Task: estimate the r2SCAN meta-GGA result for rhombohedral scandium gallium oxide (ScGaO₃) in No. 155.
Answer: cell volume (hexagonal axes) 322.7 Å³ and number of formula units Z 6

Task: estimate the r2SCAN meta-GGA result for monoclinic ordered Mg₁.₅Zn₀.₅AgF₅ in No. 8.
Answer: volume of the unit cell 399.7 Å³ and number of atoms in the cell 32